When antisite tin on the titanium sublattice (Sn_Ti) in TiSn7O16 (space group No. 71) (in the growth that favours it most) is calculated with r2SCAN with HSE06 band edges (remark: Its formation energy is below zero at every Fermi level, so either the crystal takes up this defect in bulk, or a competing phase that would limit it isn't listed), the formation energy with Fermi level at valence band top (charge 0) is -0.29 eV. When magnesium on the indium site (Mg_In) in ordered In0.875Ga0.125P (space group No. 216) (site 24g at 0.0 0.25 0.25, in the growth that favours it most) is calculated with r2SCAN+rVV10 with HSE06 band edges, the formation energy with Fermi level at valence band top (charge 0) is 1.18 eV and the formation energy with Fermi level at valence band top (charge -1) is 1.23 eV. When interstitial H in BaSr2O3 (space group Immm) (in the growth that favours it most) is calculated with r2SCAN with HSE06 band edges, the formation energy with Fermi level at valence band top (charge +1) is -1.03 eV and the formation energy with Fermi level at valence band top (charge -1) is 4.56 eV. We ran r2SCAN+rVV10 with HSE06 band edges on a native potassium interstitial (K_i) in KNaTe (space group No. 62) (in the growth that favours it most) and found that its formation energy with Fermi level at valence band top (charge +1) is -0.92 eV and its formation energy with Fermi level at valence band top (charge 0) is 1.92 eV. We ran r2SCAN+rVV10 with HSE06 band edges on a native arsenic interstitial (As_i) in InAsS3 (space group No. 36) (in the growth that favours it most) (remark: further charges may be stable) and found that its formation energy with Fermi level at valence band top (charge +3) is -0.87 eV, its formation energy with Fermi level at valence band top (charge +2) is 0.22 eV, its formation energy with Fermi level at valence band top (charge +1) is 0.66 eV, its formation energy with Fermi level at valence band top (charge 0) is 1.81 eV and its formation energy with Fermi level at valence band top (charge -1) is 2.72 eV. We ran r2SCAN with HSE06 band edges on antisite cadmium on the bismuth sublattice (Cd_Bi) in Ag3BiCd2O6 (space group No. 12) (in equilibrium with the phases into which the crystal would decompose) (remark: further charges may be stable) and found that its formation energy with Fermi level at valence band top (charge 0) is 3.61 eV. When aluminum on the titanium site (Al_Ti) in Ba2Ti4O9F2 (space group No. 12) (site 4i at 0.17 0 0.23, in the growth that favours it most) is calculated with r2SCAN with HSE06 band edges (remark: further charges may be stable), the formation energy with Fermi level at valence band top (charge -1) is 2.85 eV. When antisite germanium on the selenium sublattice (Ge_Se) in cristobalite-like GeSe2 (space group No. 122) (in the growth that favours it most) is calculated with r2SCAN+rVV10 with HSE06 band edges (remark: further charges may be stable), the formation energy with Fermi level at valence band top (charge +2) is 0.29 eV, the formation energy with Fermi level at valence band top (charge +1) is 1.14 eV, the formation energy with Fermi level at valence band top (charge 0) is 1.27 eV, the formation energy with Fermi level at valence band top (charge -1) is 2.87 eV and the formation energy with Fermi level at valence band top (charge -2) is 4.41 eV.